C10HgMn2O10 [#2], under 4.5 GPa pressure; rVV10; hole mass (harmonic mean over directions): 2.917 m_e
BeCaSnSiP4 [#82]; GGA-PBEsol (remark: doubtful); hole mass (harmonic mean over directions): 0.526 m_e
MgCd2Cl6 [C2/m]; r2SCAN+D3(BJ); hole mass (harmonic mean over directions): 1.696 m_e
AsSeBr [R3m]; LDA; hole mass (harmonic mean over directions): 0.580 m_e
ordered In0.5Ga0.5S [#156], with the lattice vectors of InGaSe2; LDA; hole mass (harmonic mean over directions): 0.383 m_e
C6H7IO3 [#1]; HLE17 (remark: doubtful); hole mass (harmonic mean over directions): 9.135 m_e
beryllium cadmium sulfide BeCd4S5 [#82], (001)-plane biaxial strain: +1.5%; r²SCAN; hole mass (harmonic mean over directions): 0.433 m_e; energy relative to the unstrained cell: 1.806 meV/atom; mean in-plane stress, positive in tension: 0.933 GPa
titanium oxide TiO3 [#63]; rVV10 (remark: doubtful); hole mass (harmonic mean over directions): 3.434 m_e
cesium lithium zirconium fluoride CsLiZrF6 [#149], (0001)-plane biaxial strain: +3%; vdW-DF-cx (remark: doubtful); hole mass (harmonic mean over directions): 3.056 m_e
barium thallium niobium oxide Ba2TlNbO6 [#148], uniaxial ε_[0001] = +1.6%, ε⊥ = 0; mBJ (remark: doubtful); hole mass (harmonic mean over directions): 0.771 m_e
CsNaS [R-3m]; TASK (remark: doubtful); hole mass (harmonic mean over directions): 6.960 m_e
AuCu3O2 [P2]; GGA-PBEsol; hole mass (harmonic mean over directions): 0.260 m_e; shear modulus (Hill average): 5.51 GPa; Young's modulus (Hill average): 16.29 GPa; Poisson's ratio (Hill average): 0.479; longitudinal speed of sound in a polycrystal: 3.969 km/s
Rb4AgH5 [R-3m]; vdW-DF2; hole mass (harmonic mean over directions): 1.237 m_e
lanthanum indium sulfide LaInS2 [#166]; r²SCAN; hole mass (harmonic mean over directions): 0.393 m_e
gold tin sulfide Au2SnS3 [#9]; vdW-DF3-opt1 (remark: doubtful: the gap is so narrow that the bands may be inverted); hole mass (harmonic mean over directions): 1.363 m_e
CaBiAsO6 [P312]; r²SCAN; hole mass (harmonic mean over directions): 3.891 m_e
ordered MgSe0.4Te0.6 [#119]; HSE (remark: doubtful); hole mass (harmonic mean over directions): 0.554 m_e
barium palladium oxide BaPdO3 [#12]; WC (remark: doubtful); hole mass (harmonic mean over directions): 2.204 m_e
ordered Cd0.5Hg0.5CN2 [#164], 3/3 superlattice; HSE; hole mass (harmonic mean over directions): 1.492 m_e
KCuBi2O2Se2 [#115]; r²SCAN (remark: doubtful); hole mass (harmonic mean over directions): 0.894 m_e
C8H9IN2O3 [#2]; rVV10; hole mass (harmonic mean over directions): 3.171 m_e
gold rhodium oxide AuRhO2 [#194]; LDA; hole mass (harmonic mean over directions): 3.498 m_e
Sr5N2Se2 [#12], (001)-plane biaxial strain: +3%; GGA-PBEsol; hole mass (harmonic mean over directions): 1.443 m_e; energy relative to the unstrained cell: 13.80 meV/atom; mean in-plane stress, positive in tension: 2.826 GPa
barium molybdenum oxide Ba3Mo2O9 [#166]; r²SCAN (remark: doubtful); hole mass (harmonic mean over directions): 2.656 m_e